Simulation summary

Calculations on HfAlO$_{x}$ glass (Hf:Al = 78:22) with r²SCAN+rVV10 (remark: a learned potential made the glass) yield an electronic contribution to the dielectric constant of 4.14 and a relative permittivity ε$_{r}$ (static) of 18.2. Calculations on Si-Zr-O-N glass (cation ratio Si:Zr = 92:8, N/(N+O) = 0.17) with r²SCAN+rVV10 (remark: a learned potential made the glass) yield an electronic contribution to the dielectric constant of 2.71 and a relative permittivity ε$_{r}$ (static) of 5.71. With r²SCAN+rVV10, we obtain for Si–Se glass (43 at.% Si and 57 at.% Se) (remark: a learned potential made the glass) an electronic contribution to the dielectric constant of 5.46 and a relative permittivity ε$_{r}$ (static) of 7.06. With r²SCAN+rVV10, we obtain for Si-Ca-B-O-N glass (cation ratio Si:Ca:B = 70:24:6, N/(N+O) = 0.16) (remark: a learned potential made the glass) an electronic contribution to the dielectric constant of 2.59 and a relative permittivity ε$_{r}$ (static) of 6.57. Calculations on amorphous Hf59Ti29Y12 oxide with r²SCAN+rVV10 (remark: a learned potential made the glass) yield an electronic contribution to the dielectric constant of 4.73 and a relative permittivity ε$_{r}$ (static) of 20.9. With r²SCAN+rVV10, we obtain for Hf-Al-O-N glass (cation ratio Hf:Al = 85:15, N/(N+O) = 0.13) (remark: a learned potential made the glass) an electronic contribution to the dielectric constant of 4.56 and a relative permittivity ε$_{r}$ (static) of 20.7. Calculations on amorphous Ge29Ga28Te26Se17 with r²SCAN+rVV10 (remark: a learned potential made the glass) yield an electronic contribution to the dielectric constant of 12.9 and a relative permittivity ε$_{r}$ (static) of 20.1. Calculations on ZrTaAlO$_{x}$ glass (Zr:Ta:Al = 57:27:16) with r²SCAN+rVV10 (remark: a learned potential made the glass) yield an electronic contribution to the dielectric constant of 4.45 and a relative permittivity ε$_{r}$ (static) of 20.7.